DFT results

- CuZr5S10 [P1]: r2SCAN avg. Bader charge (Cu) 0.57 e, avg. Bader charge (Zr) 2.13 e, avg. Bader charge (S) -1.12 e
- MnCu8Zn6 [R-3]: r2SCAN calculated energy band gap 0.00 eV
- antiperovskite Sc3InC [Pm-3m], (110) surface, ending in 2 Sc over ScInC: r2SCAN electron work function 2.94 eV
- InGa2UBr8 [P2/m]: r²SCAN+rVV10 closest In–Br contact distance 2.58 Å, closest U–Br contact distance 2.89 Å, closest Ga–Br contact distance 2.96 Å
- RbCeON [R3m]: r2SCAN closest Ce–N contact distance 2.32 Å, closest Ce–O contact distance 2.40 Å, closest Rb–O contact distance 3.04 Å
- MgHg2CdSe4 [I-42m]: r²SCAN+rVV10 energy offset between the first and second valence bands 0.00 eV
- ScPtP [P-62m]: r2SCAN Sc 3d PDOS per atom integrated over occupied states 2.0, scandium 3d band centre (filled states only, Fermi level at zero) -2.89 eV, Pt 5d PDOS per atom integrated over occupied states 8.9, platinum 5d band centre (filled states only, Fermi level at zero) -4.04 eV, P 3p PDOS per atom integrated over occupied states 3.9, phosphorus 3p band centre (filled states only, Fermi level at zero) -4.70 eV
- Ba2Co(AsO4)2 [P-1], at 300 K: r²SCAN+U lattice thermal conductivity 2.0 W m-1 K-1, isotopically pure κph 2.0 W m-1 K-1, lattice thermal conductivity κL for 100 nm grains 1.6 W m-1 K-1, phonon thermal diffusivity Dph 1.0 mm²/s, volumetric heat capacity at constant volume 1.94 MJ/(m³ K), Cv-weighted anharmonic phonon linewidth as % of frequency 3.5